First-principles data

| formula | space group | method | result |
|---|---|---|---|
| MnNi₂Pt₈ | #12 | r²SCAN | mean Bader basin volume (Mn) 9.5 Å³; mean Bader basin volume (Ni) 10.0 Å³; mean Bader basin volume (Pt) 16.2 Å³ |
| MgPt₂O₆ | #162 | r²SCAN | mean Bader basin volume (Mg) 4.9 Å³; mean Bader basin volume (Pt) 11.8 Å³; mean Bader basin volume (O) 11.8 Å³ |
| IrCuZn₂ | #123 | r²SCAN | mean Bader basin volume (Ir) 18.6 Å³; mean Bader basin volume (Cu) 11.6 Å³; mean Bader basin volume (Zn) 10.9 Å³ |
| SrMg₃In₄ | #123 | r²SCAN | mean Bader basin volume (Sr) 19.7 Å³; mean Bader basin volume (Mg) 9.5 Å³; mean Bader basin volume (In) 38.4 Å³ |
| YRh2In2 | P21/m | r²SCAN | mean Bader basin volume (Y) 15.7 Å³; mean Bader basin volume (Rh) 22.7 Å³; mean Bader basin volume (In) 20.7 Å³ |
| CsCaHgBr₅ | #15 | r2SCAN+rVV10 | mean Bader basin volume (Cs) 39.0 Å³; mean Bader basin volume (Ca) 13.8 Å³; mean Bader basin volume (Hg) 26.5 Å³; mean Bader basin volume (Br) 42.0 Å³ |
| Bi₂ScInO₆ | #146 | r²SCAN | mean Bader basin volume (Bi) 19.0 Å³; mean Bader basin volume (Sc) 8.6 Å³; mean Bader basin volume (In) 11.8 Å³; mean Bader basin volume (O) 13.8 Å³ |
| TiFeNiGa | #216 | r²SCAN | mean Bader basin volume (Ti) 9.4 Å³; mean Bader basin volume (Fe) 13.4 Å³; mean Bader basin volume (Ni) 13.8 Å³; mean Bader basin volume (Ga) 13.4 Å³ |